Simulation summary

[DFT-r2SCAN] SiN2 (Pa-3) (remark: without LO-TO splitting): top optical phonon = 1020 cm-1
[DFT-HSE06] MgAlAsTe (P3m1): computed band gap = 1.0 eV
[DFT-PBE] NdTaO4 (Cmcm): bulk modulus = 142 GPa
[r²SCAN+rVV10] cesium vanadium bromide (CsVBr3) (P63/mmc): density = 4.59 g/cm³, energy above competing phases = -72 meV/atom, cohesive energy = 3.70 eV/atom
[r²SCAN+U] MnHfO3 (R-3c): energy of formation = -3.1 eV/atom
[PBEsol+DMFT at 600 K with a fixed double counting, paramagnetic] Fe4BN4 (I-4), double counting: fixed, kelvin: 600: paramagnet's gap by DMFT = 0.0 eV, mass enhancement by DMFT = 2.9, electronic heat capacity coefficient γ by DMFT, per formula unit = 99.6 mJ/(mol K²), paramagnet's largest lasting local moment along one axis by DMFT = 1.4 μB, largest instantaneous local moment along one axis by DMFT = 2.31 μB
[DFT-PBE] Sc4Mg4B6O5 (R-3m): volume = 10 Å³/atom
[DFT-r2SCAN] KNaBa2F6 (Fm-3m): density = 4.38 g/cm³, energy above competing phases = 307 meV/atom, cohesive energy = 4.51 eV/atom
[DFT-r2SCAN] silver copper sulfide (AgCu5S4) (Cm): energy of formation = -0.2 eV/atom
[DFT-r2SCAN] (SF3)(SOF2)(SO3F) (P1): volume = 15 Å³/atom
[DFT-r2SCAN] mercury tin fluoride (HgSnF6) (R-3): electronic permittivity = 2.45, lowest optical vibration at Γ = 88 cm⁻¹, highest vibration at Γ, with the longitudinal shift = 616 cm⁻¹
[DFT-r2SCAN] niobium tungsten carbide (NbWC) (R3m): density = 12.09 g/cm³, energy above competing phases = 232 meV/atom, cohesive energy = 7.55 eV/atom, states at Fermi level = 0.55 per eV per atom